r2SCAN+rVV10 and r2SCAN gives SrCaAuBi [#216] a largest energy harvesting figure of merit e_31,f²/ε of 0.01 GPa.